Computed values

orthorhombic zinc tantalum nitride (Zn2TaN3) in Cmc2_1
functional: r²SCAN
remark: no self-trapped carrier was found
hole self-trapping energy: 0.00 eV

orthorhombic BeSiN2 in Pna21
functional: r²SCAN
hole self-trapping energy: 0.15 eV
depth of the in-gap state of the self-trapped hole: 1.29 eV